Computed values

[DFT-r2SCAN] rhombohedral S4 Sc5 Se1 (No. 166): real part ε1 of the complex permittivity for 633 nm light = -5.6, ε″(633 nm) = 2.8
[DFT-PBEsol] Mg4SSe3 (Pm-3m), at 12 GPa: lowest zone-centre optic mode frequency (negative when imaginary) = 75.05 cm-1, κl,avg (300 K) = 24.67 W m⁻¹ K⁻¹, Tr(κL)/3 at 300 K with zero isotopic mass variance = 26.09 W m⁻¹ K⁻¹
[PET-OMAD-S (machine-learned potential)] monoclinic B1 In3 N2 P1 Sb1 (No. 8): lowest zone-centre optic mode frequency (negative when imaginary) = 62.75 cm-1
[r2SCAN with HSE06 band edges] paracostibite cobalt sulfoantimonide, substitutional As impurity at the S site (As_{S}), at the allowed chemical potentials that minimize its formation energy: defect formation energy at the valence band maximum (q = 0) = 1.10 eV, defect formation energy at the valence band maximum (q = -1) = 1.11 eV
[r2SCAN+rVV10] cubic aluminum arsenide (110) with a cubic perovskite rubidium germanium iodide (110) overlayer: work of separation W_sep = 0.30 J/m^2, shortest nearest-neighbor distance across the interface = 2.85 Å, interface dipole Δ = -0.91 eV
[DFT-r2SCAN] rhombohedral P3 Pd7 (No. 148): elastic modulus c15 = -1.4 GPa
[DFT-PBEsol] tetragonal Nb1 Ta4 W5 (No. 123) (remark: without LO-TO splitting): highest phonon wavenumber at q = 0 (without LO–TO splitting) = 245 cm-1
[r2SCAN+rVV10] orthorhombic F3 In1 Sn1 (No. 36): monolayer ionization energy = 5.73 eV, monolayer EA = 3.13 eV, monolayer thickness t (top to bottom atomic plane) = 5.23 Å, repeat distance per layer in the bulk = 7.80 Å, shortest interlayer contact distance d_min = 3.43 Å
[DFT-r2SCAN] trigonal In2 La2 Pd3 Rh1 (No. 156): maximum ρλ over the transport axes = 26.8 ×10⁻¹⁶ Ω m²
[DFT-r2SCAN] monoclinic CaV2O6 (calcium metavanadate) (No. 12), neutral O vacancy (Vac_{O}), Wyckoff 4i, x = 0.09, y = 0, z = 0.73, oxygen-rich growth (remark: may be in an excited spin state): E_form = 4.14 eV
[r2SCAN+rVV10 with HSE06 band edges] CsTmZnSe3 (Cmcm), interstitial H: ZPL energy for electron capture by the 0 charge state = 1.81 eV, structural relaxation energy after a defect of charge 0 captures an electron = 1.38 eV
[r2SCAN+rVV10 and r2SCAN] tetragonal BiOCl (P4/nmm): frequency of the strongest IR mode = 291 cm-1, IR intensity of the most intense mode = 1102 km/mol, total infrared intensity = 2249 km/mol, ωLO,max = 542 cm-1